compound; space group; functional; result
HfScTa4; F-43m; r2SCAN meta-GGA; conventional cell volume (Z = 4) 484.6 Å³
ScZrCu4Ga2; P-6m2; DFT (PBEsol); volume of the conventional unit cell (Z = 1) 118.8 Å³
Mg2AlIn3O8; R-3m, rhombohedral; r2SCAN meta-GGA; "conventional cell volume (hexagonal axes) 502.5 Å³; number of formula units Z 3"
BaAl2TeSe6; P1, triclinic; DFT (PBE); "cell volume V 316.2 Å³; number of formula units Z 1"
NiAs-type CrSb; -; DFT (PBE); cell volume (4 atoms) 84.92 Å³
HfMo2; Fd-3m; r2SCAN meta-GGA; "cell volume 430.6 Å³; number of formula units Z 8; volume per atom 17.94 Å³"
CoCu5Ni2; I4/mmm, tetragonal; r2SCAN meta-GGA; unit-cell volume (16 atoms) 179.3 Å³
LuF3; R-3c, rhombohedral; r2SCAN+rVV10; "volume of the unit cell (hexagonal axes) 388.3 Å³; number of atoms in the cell 24"
Ca6Ag3Zn; P21/m, monoclinic; r2SCAN meta-GGA; "unit cell volume 609.4 Å³; number of formula units Z 2"
TiV3Ru4; Im-3m; DFT (PBEsol); "volume of the unit cell 213.6 Å³; number of atoms in the cell 16"
ScInYGaN4; P2/m; DFT (PBEsol); conventional cell volume (8 atoms) 96.49 Å³
umangite (Cu3Se2); -; MACE-MPA-0 (machine-learned potential); "unit cell volume 180.5 Å³; number of formula units Z 2; volume per atom 18.05 Å³"
Al2Ga2N2AsSb; Pmm2, orthorhombic; DFT (PBEsol); "volume of the conventional unit cell 141.8 Å³; number of atoms in the cell 8"
LuBi2O4I; P4/mmm, tetragonal; DFT (PBEsol); "unit-cell volume 141.8 Å³; number of atoms in the cell 8"
PdAuZn10; C2/m, monoclinic; HSE06 hybrid DFT; unit cell volume (24 atoms) 353.8 Å³
Y2ZnTe; R-3m, rhombohedral; r2SCAN+rVV10; "cell volume V (hexagonal axes, Z = 3) 324.5 Å³; volume per atom 27.04 Å³"
Mg5ZnSe; P4/mmm, tetragonal; DFT-LDA; "unit cell volume 148.4 Å³; number of formula units Z 1"
InAlAsSb; Pmm2; DFT (PBEsol); "unit cell volume 114.0 Å³; number of atoms in the cell 4"
Hf2Zr4Si3; Amm2, orthorhombic; TM; "conventional cell volume 344.8 Å³; number of atoms in the cell 18; volume per atom 19.16 Å³"
Zr3Se2Te4; P-3m1, trigonal; HSE06+D3(BJ); unit cell volume (9 atoms) 237.4 Å³
Cr3TaCN3; P3m1, trigonal; MACE-MPA-0 (machine-learned potential); "unit-cell volume 73.47 Å³; number of atoms in the cell 8"
YbCl2; Pbca, orthorhombic; r2SCAN meta-GGA; unit cell volume (24 atoms) 595.9 Å³
CaGeSi; C2/m, monoclinic; r2SCAN meta-GGA; "volume of the conventional unit cell 277.4 Å³; number of formula units Z 4"
KI3; Amm2, orthorhombic; r2SCAN meta-GGA; "unit-cell volume 404.2 Å³; number of atoms in the cell 8; volume per atom 50.53 Å³"